{"compound": "hexagonal Ti4HgGaN2", "space_group": "P-6m2", "method": "r2SCAN", "E_above_hull [meV/atom]": 4, "cohesive energy Ec [eV atom⁻¹]": 5.18, "D(EF) [per eV per atom]": 0.45, "γ_bare [mJ/(mol K²)]": 8.40, "density [g/cm³]": 7.53, "energy of formation including the spin-orbit interaction [eV atom⁻¹]": -1.245}
{"compound": "monoclinic V2RhPd6", "space_group": "C2/m", "method": "r2SCAN", "E_above_hull [meV/atom]": 41, "cohesive energy Ec [eV atom⁻¹]": 4.62, "D(EF) [per eV per atom]": 0.93, "γ_bare [mJ/(mol K²)]": 19.80, "density [g/cm³]": 10.79}